formula; symmetry; case; theory; remark; result
Sr2NiRh; No. 11; -; DFT-r2SCAN; -; "modulus of rigidity 20 GPa; Young's modulus E 53 GPa"
AgGa2AsSe2; No. 119; substitutional fluorine on the selenium site (F(Se)), in the growth environment that most promotes this defect; r²SCAN+rVV10 with HSE06 band edges; -; "formation energy E_f of the defect with charge +1 for a Fermi level at the top of the valence band 1.25 eV; formation energy E_f of the defect with charge -1 for a Fermi level at the top of the valence band 2.07 eV"
Mg3Si2; No. 96; -; DFT-r2SCAN; -; "Si 3p electron count per atom (filled states) 3.9; occupied Si 3p band centre relative to EF -3.24 eV"
Cd(OH)F; P212121; -; r²SCAN shifted to the HSE06 gap; -; "direct-transition absorption onset at α = 1 × 10⁴ cm⁻¹ 4.61 eV; calculated absorption onset relative to the band gap 0.81 eV; direct-transition absorption onset at α = 10 × 10⁴ cm⁻¹ 5.72 eV; direct-transition absorption coefficient α(589 nm) 0.00 per μm; ideal solar conversion efficiency of a 0.5 micron thick PV cell without phonon-assisted absorption 0.0 %"
Ca2Sc2Si2O; I4/mmm; -; sX-LDA; -; calculated energy band gap 0.00 eV
Na2BeGeCl6; No. 146; -; DFT-HSE06; -; calculated energy band gap 5.22 eV
LiNbO2F2; No. 14; -; DFT-r2SCAN; -; me* 5.10 m_e
C14H14CoN2O8; No. 2; (001) face, half a plane of O termination above H and Co, from the bulk band edges; DFT-HSE06; -; surface electron affinity 3.54 eV
La2Ir3RhGe4; P-4m2; at 5 GPa; DFT-PBEsol; doubtful: the k-mesh, or the interpolation on it, may be too coarse; DOS within ~0.2 eV of EF 0.561 states/eV per atom
AcFeTeO6; P-31c; -; r²SCAN+U; -; "oxygen electric field gradient (Vzz) 9.51 ×10²¹ V/m²; EFG asymmetry parameter η at the O site 0.37; magnitude of CQ(O) 5.88 MHz; position of the highest-frequency peak in the oxygen NQR spectrum 1.72 MHz"
Y2Te2Se; No. 72; -; r²SCAN+rVV10; -; "average Bader volume per Y atom 16.4 Å3; average Bader volume per Te atom 44.0 Å3; average Bader volume per Se atom 31.7 Å3"
Mo3Ga on H-terminated diamond(111); -; -; r²SCAN with HSE06 band edges; this method failed its lab check; "Schottky barrier to the conduction band 4.74 eV; Schottky barrier to the valence band 0.56 eV"
BaSc2Te4; No. 62; -; DFT-r2SCAN; -; calculated min. direct gap 0.74 eV
Y2C electride; -; (10-11) face, slab thickness = 9.1 Å; PET-OMAD-S (machine-learned potential); -; surface energy 0.94 J/m^2
CsKPH; No. 156; -; r²SCAN with spin–orbit coupling; -; "valence-band spin splitting 22 meV; spin splitting of the conduction band 0.00 meV"
MgZn3SeTe3; No. 160; using the MgCd3SeTe3 cell parameters; DFT-PBEsol; -; K0 22 GPa
SrV3O9; No. 20; -; DFT-HSE06; -; calculated energy band gap 1.55 eV
Ru2NiAl3; No. 123; -; DFT-r2SCAN; -; "DOS within ~0.2 eV of EF 0.530 states/eV per atom; ħω_p (directional average) 5.499 eV; in-plane Drude plasma frequency 5.969 eV; bare c-axis plasma frequency ωp,c 4.413 eV; direction-averaged resistivity scaling figure of merit (ρ0λ) 10.04 10⁻¹⁶ Ω m²; ρ0λ within the basal plane 8.313 10⁻¹⁶ Ω m²"
Sc3Au2Al4; No. 12; -; DFT-HSE06; -; calculated energy band gap 0.00 eV
Cs2W3O9(TeO3); No. 173; -; PBE+U; -; K0 47 GPa
In2Ga3As4Sb; R3m; -2% biaxial strain in the (0001) plane; DFT-PBEsol; -; lowest q = 0 optical phonon frequency ν_opt (minus sign if imaginary) 25.19 cm⁻¹
CdBeS2; No. 122; hole carriers; r²SCAN with spin–orbit coupling; -; (S²σ/τ)_max at room temperature subject to abs(S) ≥ 100 μV/K 15 ×10¹⁰ W/(m K² s)
Sr3PtGa10O20; C2/m; -; DFT-r2SCAN; -; "Pugh's ratio B/G 2.09; longitudinal speed of sound 5.62 km/s; shear wave velocity 3.03 km/s; mean sound speed 3.39 km/s; TD 429 K; minimum lattice thermal conductivity 1.2 W/mK"
R-3m CdCl2(0001) on P4mm PbTiO3(100); -; -; r²SCAN+rVV10; -; "work of separation 0.281 J/m^2; shortest film–substrate distance 3.02 Å; interfacial dipole -0.219 eV"
KMnBr2F; P4/mmm; -; DFT-HSE06; -; largest sphere-integrated Mn moment magnitude 4.09 μB
Na6Au2Ga; No. 166; -; DFT-r2SCAN; -; calculated band gap with SOC 0.00 eV
Fr6SnCl8; No. 148; -; r²SCAN+rVV10; -; "modulus of rigidity 4.9 GPa; Young's modulus E 13.4 GPa; Poisson's ratio σ 0.37; density 4.88 g cm⁻³; modulus of hydrostatic compression 17.0 GPa; universal anisotropy index A^U 5.5"
Rh2PdInB; No. 123; -; DFT-r2SCAN; -; ΔEf -0.45 eV per atom
LaCoN3; No. 2; -; DFT-r2SCAN; -; "hole effective mass mh* at 6° from [100] 7.9 m_e; effective mass of holes at 8° to the ac-plane normal 11 m_e"
In_Si substitutional defect at the interface of beta-Si3N4 on Si(111); -; 1.95×10¹⁴/cm²; DFT-r2SCAN; "includes band bending; an idealized interface; this method failed its lab check"; electron potential energy step due to the dopant, Si3N4 side minus Si side 0.27 eV
Na4BaSi2Se6; C2; -; DFT-HSE06; -; "calculated min. direct gap 3.61 eV; calculated band gap with SOC 3.53 eV"
Mg8RuCu2; No. 71; -; DFT-r2SCAN; -; g(EF) 0.35 per eV per atom